| Formula | Space group | System | Method | Remark | Result |
|---|---|---|---|---|---|
| Hf1 N1 Ti3 | Pmn21, orthorhombic | - | r2SCAN | - | net spin moment 0.00 μ_B/atom |
| Ba1 Bi6 La5 | C2/m, monoclinic | - | r2SCAN+rVV10 | - | enthalpy of formation -1.23 eV/atom |
| Au3 K3 P2 | R-3m, rhombohedral | - | PBEsol | - | minimum optical phonon frequency ω_min at the Γ point (imaginary modes negative) 45.01 cm-1 |
| Li1 Np1 Se2 | R-3m, rhombohedral | - | r2SCAN | - | site-resolved magnetic moment (Np) 3.74 Bohr magnetons; site-resolved magnetic moment (Se) -0.04 Bohr magnetons |
| BaSe3 | P-421m | (001) surface | r2SCAN | - | surface energy 0.38 J/m² |
| Ba1 Co2 O6 Sr1 | P-6m2, hexagonal | - | revTPSS | - | near-Fermi-level density of states (DOS, window half-width ≈ 0.2 eV) 0.404 states/eV per atom; spin polarization P close to the Fermi level -98.71 %; maximum local spin moment 0.771 Bohr magnetons |
| B12 Ba1 La1 | Fm-3m, cubic | - | r2SCAN | - | EFG V_zz (Ba) 0.00 ×10²¹ V/m²; EFG V_zz (La) 0.00 ×10²¹ V/m²; EFG V_zz (B) -0.98 ×10²¹ V/m²; electric field gradient asymmetry η at the boron nucleus 0.15; B quadrupolar coupling constant C_Q (absolute value) 0.963 MHz; highest B NQR frequency 0.484 MHz |
| Ge1 Mn2 Si1 | P21, monoclinic | - | PET-OMat-S (machine-learned potential) | - | enthalpy of formation -0.28 eV/atom |
| Pm-3m YAg(100) on Fm-3m HfN(100) | - | - | r2SCAN+rVV10 | - | work of separation (WoS) 2.21 J/m²; shortest interatomic distance across the interface 2.60 Å; contact potential difference Φ(YAg) − Φ(HfN) 1.23 eV |
| Ag8 Ba1 Pd4 | I4/mmm, tetragonal | - | r2SCAN | - | unscreened plasma energy of the conduction electrons 4.76 eV; minimum principal-axis bare plasma energy ħω_p,min 4.68 eV; −ε′/ε″ (633 nm) 0.49; solar-weighted absorptance of an optically thick sample 37 %; luminous transmittance of a 10 nm thick film 38 %; hyperbolic spectral bandwidth Δ(ħω) 0.00 eV |
| orthorhombic ThS2(001)/monoclinic HgCdO2(100) | - | - | r2SCAN+rVV10 | - | work of separation (WoS) 0.89 J/m²; shortest interatomic distance across the interface 2.08 Å; dipole potential step across the interface -0.30 eV |
| Ga4 O8 Si1 | C2/m, monoclinic | - | r2SCAN | - | electron DOS effective mass 0.32 m_0; CB effective density of states at 300 K 4.6e+18 cm^-3; ΔE to next CB 2.36 eV; effective hole mass 5.7 m_0; density of states effective mass of holes 7.5 m_0; effective density of states at the valence band edge at 300 K 5.2e+20 cm^-3 |
| LaTiN2 | P4/nmm | double counting: fixed, bands: pbesol, kelvin: 600 | PBEsol+DMFT at 600 K with a fixed double counting | - | share of the density of states projected onto magnetic ions at the poorer gap edge in dynamical mean-field theory (0 if there is no gap or a wide band sets it) 0.00 % |
| Al4 Ga5 Zn1 | I4, tetragonal | - | r2SCAN | - | Bader partial charge averaged over Zn sites -0.58 e; Bader partial charge averaged over Ga sites -0.56 e; Bader partial charge averaged over Al sites 0.85 e |
| Cr1 Mg1 O6 Te1 | P-31c, trigonal | - | r2SCAN | - | volume per atom 10.2 Å³ per atom |
| Rh1 Ru1 Zn1 Zr1 | Pmmm, orthorhombic | - | r2SCAN+rVV10 | - | volume per atom 15.0 Å³ per atom |
| C6H6N2O4 | Pc, monoclinic | - | r2SCAN+rVV10 | - | per-atom electron population of the occupied N(2p) states 3.6; occupied N 2p band center relative to the valence band maximum -5.99 eV |
| Mg1 O6 V3 | P1, triclinic | - | r2SCAN+U and HSE06 | signs depend on the cell's orientation | piezoelectric coefficient d31 1.6 pC/N; piezoelectric coefficient d32 10.4 pC/N; piezoelectric coefficient d33 1.5 pC/N; piezoelectric coefficient d34 -9.7 pC/N; piezoelectric coefficient d35 -13.2 pC/N; piezoelectric coefficient d36 13.0 pC/N |
| Bi2 Pd1 Sn1 | Cmmm, orthorhombic | - | PBEsol | - | minimum optical phonon frequency ω_min at the Γ point (imaginary modes negative) 33.78 cm-1 |
| Ba2 F10 Mg3 | C2/m, monoclinic | H interstitial | DD-RSH-CAM | - | (+/-) charge transition level above the VBM 9.01 eV; (+/-) charge transition level below the CBM 4.40 eV |
| Hf1 O7 Pb1 Si2 | C2, monoclinic | - | r2SCAN shifted to the HSE06 gap | - | direct optical absorption onset E_onset at 1 μm⁻¹ 4.99 eV; calculated energy difference ΔE (absorption onset minus band gap) 0.05 eV; direct optical absorption onset E_onset at 10 μm⁻¹ 6.02 eV; direct absorption coefficient at 589 nm 0.00 per μm; ideal solar cell efficiency η (thickness L = 0.5 μm, direct absorption) 0.0 % |
| Br3 Cl5 Sr4 | Pm, monoclinic | +1.8% shear strain between [100] and [010] | PBEsol | - | minimum optical phonon frequency ω_min at the Γ point (imaginary modes negative) 29.14 cm-1; relative permittivity ε_r (electronic contribution, averaged over directions) 3.000; static refractive index n(0) averaged over directions 1.732 |
| cubic MgAl2O4(100)/face-centered cubic Ag(100) | - | - | r2SCAN+rVV10 | this method missed its lab check | out-of-plane optical permittivity ε_∞,⊥ of the film 2.94 |
| KLaAu2Sb2 | P-3m1 | - | HSE06 | - | calculated band gap including spin-orbit coupling 0.00 eV |